Calculated properties

Formula, Symmetry, Method, Remark, Result
MgFeSn2H6, #38, PBEsol, another spin order may be lower, total spin moment 1.44 μB per formula unit
SnReSSe3, #6, optB88-vdW, another spin order may be lower, net magnetic moment 0.93 μB per formula unit
Nb3Sn7, P-1, r2SCAN+rVV10, -, total spin moment 0.00 μB/formula unit
CuCrP2Se6, #5, r2SCAN+rVV10, the magnetic order is undecided, net magnetic moment 3.0 μB/formula unit
CoTi2Se4, #12, BEEF-vdW, other calculations of this phase find no net moment, net magnetic moment 1.29 μB per formula unit
CrCoTe2Br2, #2, LDA+U, another spin order may be lower, magnetic moment per formula unit 5.01 μB
AgSbI4, #74, r2SCAN+rVV10, -, magnetic moment 0.00 μB per formula unit
Ba2BiVO6, #36, r2SCAN, -, total spin moment 0.00 μB/formula unit
SrMg7Ni16O32, #121, r2SCAN+U, -, total magnetic moment 16.00 μB per formula unit
Na3UO4, #139, TPSSh, other calculations of this phase find no net moment, total spin moment per formula unit 1.00 μB
HfTi2N3, #71, PBEsol, -, total magnetic moment 0.00 μB/formula unit
Pb2OSe, Pnma, r2SCAN, -, total magnetic moment 0.00 μB/formula unit
Zr3Cu4Ga4, #71, r2SCAN, -, total spin moment 0.00 μB per formula unit
Gd3CeO4, Amm2, HSEsol, "doubtful: the run may have ended in a false, metastable or unconverged electronic or spin state; another spin order may be lower", total magnetic moment 25.68 μB per formula unit
LiLaSb, #129, r2SCAN+rVV10, -, total magnetization per formula unit 0.00 μ_B
DyTaN2, Pnma, r2SCAN, 4f moments left out, net magnetic moment 0.00 μB per formula unit
Rb2Nb(IO3)6, #148, r2SCAN, -, total spin moment 1.00 μB per formula unit
KVBr6, Pa-3, r2SCAN+rVV10, -, total magnetic moment 0.00 μB per formula unit
V6InSi, #200, r2SCAN, -, magnetic moment per formula unit 0.00 μB
AuVO2, #166, rVV10, another spin order may be lower, total magnetic moment per formula unit 1.01 μB
RhBi2, #14, r2SCAN, -, magnetic moment 0.00 μB/formula unit
NiAg2CuO4, P2/m, MS0, -, total magnetic moment 2.71 μB/formula unit
CoPdNi, P3m1, r2SCAN, another spin order may be lower, magnetic moment per formula unit 2.95 μB
Ba2Cu2CoO2Se2, #139, HSE06, another spin order may be lower, magnetic moment 3.00 μB/formula unit
EuNiGe3, I4mm, PBEsol+U+SOC, other calculations of this phase find no net moment, magnetic moment per formula unit 6.92 μB
Th3IrC, #63, r2SCAN, -, magnetic moment per formula unit 0.00 μB
LiPd2Pb, #225, r2SCAN, -, magnetic moment 0.00 μB per formula unit
Fe2SiS4, #227, r2SCAN, the magnetic order is undecided, total spin moment 0.00 μB/formula unit
MnNiZn6, Fm-3m, PBEsol, not the ground state, net magnetic moment 2.00 μB per formula unit
hexagonal perovskite BaNiO3, -, r2SCAN, -, net magnetic moment 0.00 μB per formula unit
La2Pd2In, P4/mbm, r2SCAN, -, net magnetic moment 0.00 μB per formula unit
MgPt4Ni2Pd2, #44, PBEsol, another spin order may be lower, magnetic moment per formula unit 1.34 μB